First-principles data

compound & space group & method & remark & result \\
\hline
Cu2SnS3 & Cmc21 & r2SCAN + SOC & The undoped crystal's own electrons and holes change the coefficient by 10 μV/K or more up to 10¹⁹ per cm³ at 300 K, up to 10²⁰ at 600 K and up to 10²⁰ at 900 K, and the second set's often at heavier doping and lower temperature too. Those values, of which some even have their sign reversed, hang on the gap, and on giving electrons and holes the same relaxation time. r2SCAN usually makes a gap too narrow. HSE06 gives these bands a gap of 0.70 eV & intrinsic σ/τ at room temperature 0.51 ×10¹⁸ per Ω m s; intrinsic σ/τ at 600 K 1.7 ×10¹⁸ per Ω m s; intrinsic σ/τ at 900 K 3.2 ×10¹⁸ per Ω m s \\
K4P3 & No. 63 & r2SCAN + SOC & The undoped crystal's own electrons and holes change the coefficient by 10 μV/K or more up to 10²¹ per cm³ at 300 K, up to 10²¹ at 600 K and up to 10²¹ at 900 K, and the second set's often at heavier doping and lower temperature too. Those values, of which some even have their sign reversed, hang on the overlap, and on giving electrons and holes the same relaxation time. r2SCAN can close a real gap. HSE06 gives these bands no gap & intrinsic c-axis conductivity normalised by the relaxation time τ at room temperature 12 ×10¹⁸ per Ω m s; intrinsic c-axis conductivity normalised by the relaxation time τ at 600 K 14 ×10¹⁸ per Ω m s; intrinsic c-axis conductivity normalised by the relaxation time τ at 900 K 16 ×10¹⁸ per Ω m s \\
N2NaTa & No. 166 & r2SCAN + SOC & - & intrinsic σ/τ at 900 K 0.00083 ×10¹⁸ per Ω m s \\
FeB-type HfSi & Pnma & r2SCAN + SOC & The undoped crystal's own electrons and holes change the coefficient by 10 μV/K or more up to 10²¹ per cm³ at 300 K, up to 10²¹ at 600 K and up to 10²¹ at 900 K, and the second set's often at heavier doping and lower temperature too. Those values, of which some even have their sign reversed, hang on the overlap, and on giving electrons and holes the same relaxation time. HSE06 gives these bands no gap & intrinsic σ/τ at room temperature 120 ×10¹⁸ per Ω m s; intrinsic σ/τ at 600 K 120 ×10¹⁸ per Ω m s; intrinsic σ/τ at 900 K 130 ×10¹⁸ per Ω m s \\
IrLaO3 & No. 62 & r2SCAN + SOC & The undoped crystal's own electrons and holes change the coefficient by 10 μV/K or more up to 10¹⁹ per cm³ at 900 K, and the second set's often at heavier doping and lower temperature too. Those values hang on the gap, and on giving electrons and holes the same relaxation time. r2SCAN usually makes a gap too narrow. HSE06 gives these bands a gap of 2.16 eV & ratio of a-axis electrical conductivity to relaxation time at 600 K without doping 0.00048 ×10¹⁸ per Ω m s; ratio of a-axis electrical conductivity to relaxation time at 900 K without doping 0.027 ×10¹⁸ per Ω m s; relaxation-time-normalized electrical conductivity of the undoped crystal parallel to the b axis at 600 K 0.00037 ×10¹⁸ per Ω m s; relaxation-time-normalized electrical conductivity of the undoped crystal parallel to the b axis at 900 K 0.020 ×10¹⁸ per Ω m s; intrinsic c-axis conductivity normalised by the relaxation time τ at 600 K 0.00047 ×10¹⁸ per Ω m s; intrinsic c-axis conductivity normalised by the relaxation time τ at 900 K 0.025 ×10¹⁸ per Ω m s \\
GeNiZr & No. 62 & r2SCAN + SOC & The undoped crystal's own electrons and holes change the coefficient by 10 μV/K or more up to 10²¹ per cm³ at 300 K, up to 10²¹ at 600 K and up to 10²¹ at 900 K, and the second set's often at heavier doping and lower temperature too. Those values, of which some even have their sign reversed, hang on the overlap, and on giving electrons and holes the same relaxation time. HSE06 gives these bands no gap & intrinsic c-axis conductivity normalised by the relaxation time τ at room temperature 29 ×10¹⁸ per Ω m s; intrinsic c-axis conductivity normalised by the relaxation time τ at 600 K 35 ×10¹⁸ per Ω m s; intrinsic c-axis conductivity normalised by the relaxation time τ at 900 K 45 ×10¹⁸ per Ω m s \\
In2N2Sr & No. 194 & HSE06 + SOC & - & intrinsic σ/τ at 600 K 9e-05 ×10¹⁸ per Ω m s; intrinsic σ/τ at 900 K 0.0058 ×10¹⁸ per Ω m s \\
CoHfP & No. 62 & HSE06 + SOC & - & intrinsic σ/τ at room temperature 18 ×10¹⁸ per Ω m s; intrinsic σ/τ at 600 K 23 ×10¹⁸ per Ω m s; intrinsic σ/τ at 900 K 30 ×10¹⁸ per Ω m s \\
Rb2C6O4Br2·2H2O & No. 14 & r2SCAN + SOC & The undoped crystal's own electrons and holes change the coefficient by 10 μV/K or more up to 10¹⁸ per cm³ at 900 K, and the second set's often at heavier doping and lower temperature too. Those values hang on the gap, and on giving electrons and holes the same relaxation time. r2SCAN usually makes a gap too narrow. HSE06 gives these bands a gap of 2.29 eV & intrinsic σ/τ at 900 K 0.00067 ×10¹⁸ per Ω m s \\
ordered Hf0.5Ti0.5S3 & No. 6 & r2SCAN + SOC & The undoped crystal's own electrons and holes change the coefficient by 10 μV/K or more up to 10¹⁹ per cm³ at 900 K, and the second set's often at heavier doping and lower temperature too. Those values hang on the gap, and on giving electrons and holes the same relaxation time. r2SCAN usually makes a gap too narrow. HSE06 gives these bands a gap of 1.46 eV & intrinsic σ/τ at 600 K 0.0024 ×10¹⁸ per Ω m s; intrinsic σ/τ at 900 K 0.066 ×10¹⁸ per Ω m s \\
Ba2HfSe2S2 & I4/mmm & HSE06 + SOC & - & intrinsic σ/τ at 600 K 3.4e-05 ×10¹⁸ per Ω m s; intrinsic σ/τ at 900 K 0.0042 ×10¹⁸ per Ω m s \\
OsPS & No. 14 & r2SCAN + SOC & The undoped crystal's own electrons and holes change the coefficient by 10 μV/K or more up to 10¹⁹ per cm³ at 900 K, and the second set's often at heavier doping and lower temperature too. Those values hang on the gap, and on giving electrons and holes the same relaxation time. r2SCAN usually makes a gap too narrow. HSE06 gives these bands a gap of 1.56 eV & intrinsic σ/τ at 600 K 0.00076 ×10¹⁸ per Ω m s; intrinsic σ/τ at 900 K 0.035 ×10¹⁸ per Ω m s \\
α-gold monoselenide & - & HSE06 + SOC & - & intrinsic σ/τ at room temperature 37 ×10¹⁸ per Ω m s; intrinsic σ/τ at 600 K 38 ×10¹⁸ per Ω m s; intrinsic σ/τ at 900 K 41 ×10¹⁸ per Ω m s \\
Mg2TiIr5B2 & P4/mbm & r2SCAN + SOC & The undoped crystal's own electrons and holes change the coefficient by 10 μV/K or more up to 10²¹ per cm³ at 300 K, up to 10²¹ at 600 K and up to 10²¹ at 900 K, and the second set's often at heavier doping and lower temperature too. Those values hang on the overlap, and on giving electrons and holes the same relaxation time. r2SCAN can close a real gap & intrinsic σ/τ at room temperature 200 ×10¹⁸ per Ω m s; intrinsic σ/τ at 600 K 200 ×10¹⁸ per Ω m s; intrinsic σ/τ at 900 K 200 ×10¹⁸ per Ω m s \\
S2Sc2Te & No. 71 & r2SCAN + SOC & The undoped crystal's own electrons and holes change the coefficient by 10 μV/K or more up to 10¹⁸ per cm³ at 900 K, and the second set's often at heavier doping and lower temperature too. Those values hang on the gap, and on giving electrons and holes the same relaxation time. r2SCAN usually makes a gap too narrow. HSE06 gives these bands a gap of 1.43 eV & ratio of a-axis electrical conductivity to relaxation time at 600 K without doping 0.00063 ×10¹⁸ per Ω m s; ratio of a-axis electrical conductivity to relaxation time at 900 K without doping 0.027 ×10¹⁸ per Ω m s; relaxation-time-normalized electrical conductivity of the undoped crystal parallel to the b axis at 600 K 0.00022 ×10¹⁸ per Ω m s; relaxation-time-normalized electrical conductivity of the undoped crystal parallel to the b axis at 900 K 0.010 ×10¹⁸ per Ω m s; intrinsic c-axis conductivity normalised by the relaxation time τ at 600 K 0.00034 ×10¹⁸ per Ω m s; intrinsic c-axis conductivity normalised by the relaxation time τ at 900 K 0.015 ×10¹⁸ per Ω m s \\
LiAs & P21/c & r2SCAN + SOC & The undoped crystal's own electrons and holes change the coefficient by 10 μV/K or more up to 10¹⁹ per cm³ at 900 K, and the second set's often at heavier doping and lower temperature too. Those values hang on the gap, and on giving electrons and holes the same relaxation time. r2SCAN usually makes a gap too narrow. HSE06 gives these bands a gap of 0.98 eV & ratio of electrical conductivity to relaxation time along the highest-conductivity axis at 600 K without doping 0.010 ×10¹⁸ per Ω m s; ratio of electrical conductivity to relaxation time along the highest-conductivity axis at 900 K without doping 0.18 ×10¹⁸ per Ω m s; second-largest eigenvalue of the σ/τ tensor at zero doping and 600 K 0.0090 ×10¹⁸ per Ω m s; second-largest eigenvalue of the σ/τ tensor at zero doping and 900 K 0.16 ×10¹⁸ per Ω m s; smallest eigenvalue of the σ/τ tensor at zero doping and 600 K 0.0035 ×10¹⁸ per Ω m s; smallest eigenvalue of the σ/τ tensor at zero doping and 900 K 0.071 ×10¹⁸ per Ω m s \\